Compound & Space group & Method & Remark & Result \\
\hline
cubic Mg$_3$ScAg$_4$ & No. 229 & PBE & - & cell volume 306.7 Å³; number of atoms in the cell 16 \\
trigonal silicon(IV) selenide (SiSe$_2$) & No. 154 & r²SCAN & - & cell volume (Z = 3) 231.6 Å³; volume per atom 25.73 Å³ \\
hexagonal CuZnAs & No. 186 & LDA & - & cell volume (Z = 2) 102.8 Å³; volume per atom 17.14 Å³ \\
trigonal Tl$_3$Ga$_3$S$_3$Te$_2$Se & No. 157 & SevenNet-0+D3(BJ) (machine-learned potential) & - & cell volume (Z = 1) 321.1 Å³ \\
monoclinic In$_2$P$_3$N$_7$ & No. 5 & r²SCAN & - & cell volume 300.0 Å³; number of formula units Z 2 \\
monoclinic CsK$_3$Cd$_2$Sn$_2$ & No. 6 & r²SCAN & - & cell volume 322.2 Å³; number of atoms in the cell 8 \\
monoclinic Al$_3$NPAs & No. 8 & r²SCAN & - & cell volume (12 atoms) 205.5 Å³; volume per atom 17.13 Å³ \\
monoclinic TiRu$_2$O$_6$ & No. 14 & r²SCAN & - & cell volume 753.8 Å³; number of formula units Z 8 \\
TaW2Mo2C5 & P3m1 & r²SCAN & - & cell volume 105.8 Å³; number of atoms in the cell 10; volume per atom 10.58 Å³ \\
cubic FeCu$_7$ & No. 225 & PBEsol & not the ground state & cell volume 364.0 Å³; number of formula units Z 4 \\
HfZr5N5 & C2/m & PET-OMat-S (machine-learned potential) & - & cell volume (22 atoms) 289.5 Å³ \\
cubic AgAu$_2$In & No. 216 & SevenNet-0 (machine-learned potential) & - & cell volume (16 atoms) 306.0 Å³ \\